Simulation summary

orthorhombic Ti2Ta3B6 in Cmmm | r²SCAN | formation energy per atom -0.90 eV per atom
monoclinic YMnTeO6 in C2/c | r2SCAN+U and HSE06 | vibrational frequency with the highest IR intensity 510 cm-1 | integrated intensity of the strongest infrared absorption band 1183 km/mol | total IR intensity 7103 km/mol | highest polar LO phonon frequency 781 cm-1
Ni2In-type europium dihydride | r²SCAN | λ at the reflectance dip 450 nm | minimum reflectance of the dip 11 %
half-Heusler ErPtBi | r²SCAN | shortest Er–Pt bond length 2.88 angstrom | shortest Pt–Bi bond length 2.88 angstrom